Calculated properties

Formula & Space group & Theory & Remark & Result \\
\hline
CdI2-type platinum dioxide & - & r2SCAN+U & - & volume of the conventional unit cell 36.03 Å³; number of formula units Z 1 \\
BaMg$_{2}$Ag$_{4}$ & I4/mmm, no. 139 & HSE12s & - & volume of the conventional unit cell (Z = 2) 324.8 Å³ \\
Al$_{5}$P$_{4}$As & I$\bar{4}$m2, no. 119 & GFN1-xTB (tight binding) & - & volume of the conventional unit cell 429.5 Å³; number of formula units Z 2 \\
PbSrPt$_{2}$O$_{6}$ & P$\bar{6}$m2, no. 187 & LAK & - & volume of the conventional unit cell 145.8 Å³; number of atoms in the cell 10 \\
Cs$_{2}$H$_{4}$AsP & Imm2, no. 44 & r2SCAN+D3(BJ) & - & volume of the conventional unit cell 358.7 Å³; number of atoms in the cell 16; volume per atom 22.42 Å³ \\
triclinic RuFe2Cl6 & P-1, No. 2 & r2SCAN+rVV10 & - & volume of the conventional unit cell 184.1 Å³; number of atoms in the cell 9 \\
CsCuMnF$_{5}$ & Imma, no. 74 & PBE+U & - & volume of the conventional unit cell 557.1 Å³; number of formula units Z 4; volume per atom 17.41 Å³ \\
Zr2S & P63/mmc & DFT-r2SCAN & - & volume of the conventional unit cell 122.6 Å³; number of atoms in the cell 6 \\
MnPtCu & P3m1, no. 156 & DFT-PBE & not the ground state & volume of the conventional unit cell 42.50 Å³; number of atoms in the cell 3; volume per atom 14.17 Å³ \\
TaIrGe & P$\bar{6}$2m, no. 189 & PET-OMat-S (machine-learned potential) & - & volume of the conventional unit cell (Z = 3) 142.3 Å³ \\
Cd$_{4}$As$_{2}$Se & P$\bar{6}$m2, no. 187 & DFT-r2SCAN & doubtful & volume of the conventional unit cell (Z = 1) 207.5 Å³; volume per atom 29.65 Å³ \\
Mo3Al2GaSb3 & Fmm2 & DFT-PBEsol & - & volume of the conventional unit cell 607.2 Å³; number of atoms in the cell 36 \\
Rb$_{2}$NaLiSe$_{2}$ & P$\bar{4}$m2, no. 115 & WC & - & volume of the conventional unit cell (6 atoms) 171.4 Å³ \\
TaNiRuRh & Pmmm & DFT-r2SCAN & - & volume of the conventional unit cell 54.80 Å³; number of formula units Z 1 \\
hP12-tungsten diboride & - & r2SCAN+D3 & - & volume of the conventional unit cell 108.5 Å³; number of atoms in the cell 12 \\
MoW$_{2}$C & Cmcm, no. 63 & SG4 & - & volume of the conventional unit cell (Z = 4) 204.6 Å³; volume per atom 12.79 Å³ \\
Al$_{4}$PBiSb$_{2}$ & I$\bar{4}$2m, no. 121 & MACE-MPA-0 (machine-learned potential) & - & volume of the conventional unit cell 896.7 Å³; number of formula units Z 4; volume per atom 28.02 Å³ \\
Sc$_{2}$PbZrO$_{6}$ & R3, no. 146 & SevenNet-l3i5+D3(BJ) (machine-learned potential) & - & volume of the conventional unit cell (hexagonal axes, Z = 3) 395.9 Å³ \\
HoRh & Pm$\bar{3}$m, no. 221 & rVV10 & - & volume of the conventional unit cell (2 atoms) 40.44 Å³ \\
Ba2MgCl6 & P-62m & PBE0-1/3+SOC & - & volume of the conventional unit cell (Z = 1) 228.8 Å³ \\
CuGaSi$_{2}$As$_{4}$ & I$\bar{4}$, no. 82 & DFT-r2SCAN & - & volume of the conventional unit cell 336.5 Å³; number of formula units Z 2; volume per atom 21.03 Å³ \\
Cs$_{2}$CoClF$_{5}$ & I4mm, no. 107 & DFT-r2SCAN & doubtful: the run may have ended in a false, metastable or unconverged electronic or spin state & volume of the conventional unit cell 386.3 Å³; number of atoms in the cell 18 \\
CrGa$_{2}$ & P6/mmm, no. 191 & SCAN & - & volume of the conventional unit cell 45.77 Å³; number of formula units Z 1; volume per atom 15.26 Å³ \\
Ag$_{2}$BaFeV$_{2}$O$_{8}$ & P$\bar{3}$m1, no. 164 & DFT-PBEsol & - & volume of the conventional unit cell 185.7 Å³; number of atoms in the cell 14; volume per atom 13.27 Å³ \\